When magnesium zirconium niobium nitride (Mg₃Zr₄NbN₈) (#166) is calculated with DFT (r2SCAN), the lowest plasma energy E_p over electric-field directions is 3.79 eV, the median-to-maximum ratio of the plasma frequencies along the three principal axes is 1, the solar absorptivity of a planar surface is 55 %, the visible light transmittance of a film 200 nm thick is 4 %, the Q_LSP (−ε′/ε″) at 555 nm is 0.00 and the R(555 nm) is 11 %. When Pr3SbTe2 (Immm) is calculated with r²SCAN+rVV10, the lowest plasma energy E_p over electric-field directions is 4.25 eV, the median-to-maximum ratio of the plasma frequencies along the three principal axes is 0.93, the solar absorptivity of a planar surface is 55 %, the visible light transmittance of a film 10 nm thick is 60 %, the Q_LSP (−ε′/ε″) at 633 nm is 0.00 and the R(633 nm) is 18 %. When mercury indium oxide (HgInO₂) (#166) is calculated with DFT (r2SCAN), the lowest plasma energy E_p over electric-field directions is 2.39 eV, the median-to-maximum ratio of the plasma frequencies along the three principal axes is 1, the solar absorptivity of a planar surface is 70 %, the visible light transmittance of a film 10 nm thick is 73 %, the Q_LSP (−ε′/ε″) at 633 nm is 0.00 and the R(633 nm) is 17 %. When lutetium zirconium titanium nitride (Lu₅Zr₂TiN₈) (#12) (wavelength: 555, thickness: 200) is calculated with DFT-PBEsol, the lowest plasma energy E_p over electric-field directions is 5.36 eV, the median-to-maximum ratio of the plasma frequencies along the three principal axes is 1, the transparency bandwidth above the lowest plasmon energy is 0.00 eV, the R(555 nm) is 23 %, the Q_LSP (−ε′/ε″) at 555 nm is 0.00 and the CIE L* is 53.